DFT results

Calculations on hexagonal Ti4C2GeZn (space group P-6m2, No. 187) (at the lattice parameters of Ti4C2GeSn) with SCAN yield a D(E) averaged from about 0.2 eV below to about 0.2 eV above EF of 0.454 states/eV per atom. With r2SCAN meta-GGA, we obtain for the (0 0 1) surface of monoclinic Pd5Al2 (space group C2/c, No. 15) (film thickness 10.7 Å) a D(E) averaged from about 0.2 eV below to about 0.2 eV above EF of 0.406 states/eV per atom. Calculations on δ-Pd2Al3 (space group P-3m1) (-1% biaxial strain in the (11-20) plane) with MVS yield a D(E) averaged from about 0.2 eV below to about 0.2 eV above EF of 0.219 states/eV per atom. With r²SCAN+D3(BJ)-ATM, we obtain for BaRh2Sn (space group R-3m) a D(E) averaged from about 0.2 eV below to about 0.2 eV above EF of 0.658 states/eV per atom and a mean Fermi speed of 4.525 10⁵ m/s. With r2SCAN meta-GGA, we obtain for hexagonal NbMo3Ru4 (space group P-6m2, No. 187) a D(E) averaged from about 0.2 eV below to about 0.2 eV above EF of 0.930 states/eV per atom. With HSE06 hybrid DFT, we obtain for La4Ga2O (space group I4/mmm) a D(E) averaged from about 0.2 eV below to about 0.2 eV above EF of 0.437 states/eV per atom, a Hill-averaged shear modulus GH of 28.97 GPa, a VRH Young's modulus of 74.80 GPa, a single-crystal elastic constant C11 of 126.2 GPa, a single-crystal elastic constant C12 of 37.82 GPa and a single-crystal elastic constant C13 of 34.77 GPa. With HISS, we obtain for Sr2N2Cl (space group C2/c) (on the lattice of Ba2N2Cl) (remark: doubtful: a missing or small moment may come from starting with too little spin, or none) a D(E) averaged from about 0.2 eV below to about 0.2 eV above EF of 0.154 states/eV per atom. With OFR2, we obtain for rhombohedral Hf2TaSe6 (space group R-3, No. 148) (+1.6% biaxial strain in (0001), no Poisson relaxation) a D(E) averaged from about 0.2 eV below to about 0.2 eV above EF of 0.470 states/eV per atom. Calculations on hexagonal YPd2Al3 (space group P6/mmm, No. 191) with HSE06 hybrid DFT yield a D(E) averaged from about 0.2 eV below to about 0.2 eV above EF of 0.369 states/eV per atom. With WC, we obtain for YAu5 (space group F-43m) a D(E) averaged from about 0.2 eV below to about 0.2 eV above EF of 0.539 states/eV per atom. Calculations on Au2In3 (space group P-3m1) (on the lattice of Ir2In3) with DFT-LDA yield a D(E) averaged from about 0.2 eV below to about 0.2 eV above EF of 0.338 states/eV per atom. Calculations on monoclinic tungsten diarsenide (space group C2/m, No. 12) (+1% biaxial strain in (001), no Poisson relaxation) with DFT (PBEsol) yield a D(E) averaged from about 0.2 eV below to about 0.2 eV above EF of 0.405 states/eV per atom, an E(ε) − E(0) of 3.865 meV atom⁻¹ and an average in-plane stress (σxx + σyy)/2 (tensile > 0) of 3.531 GPa. With DFT-LDA, we obtain for η-AuSn4 (space group Ccce, No. 68) (ε_[100] = +1.5%, uniaxial) a D(E) averaged from about 0.2 eV below to about 0.2 eV above EF of 0.468 states/eV per atom. With LDA (VWN), we obtain for tetragonal Pd2Ni (space group I4/mmm, No. 139) (ε_[001] = +3%, uniaxial) a D(E) averaged from about 0.2 eV below to about 0.2 eV above EF of 1.703 states/eV per atom, a mean Fermi speed of 2.664 10⁵ m/s, a spin polarisation in the vicinity of the Fermi level of -66.58 % and a maximum site-projected spin moment of 0.839 μ_B. Calculations on TiAl4 (space group I4/m) with WC yield a D(E) averaged from about 0.2 eV below to about 0.2 eV above EF of 0.652 states/eV per atom. With DFT-LDA, we obtain for tetragonal dizirconium silicide (space group I4/mcm, No. 140) (ε_[110] = -1.2%, uniaxial) a D(E) averaged from about 0.2 eV below to about 0.2 eV above EF of 0.565 states/eV per atom.